{"compound": "Cd2GeP4", "space_group": "Pnma", "system": "positive charge carriers (holes)", "method": "HSE06+SOC", "900 K Seebeck coefficient when doped to 1e+18 carriers per cubic centimeter [μV/K]": 640, "900 K Seebeck coefficient when doped to 1e+19 carriers per cubic centimeter [μV/K]": 447, "900 K Seebeck coefficient when doped to 1e+20 carriers per cubic centimeter [μV/K]": 255, "900 K Seebeck coefficient when doped to 1e+21 carriers per cubic centimeter [μV/K]": 98}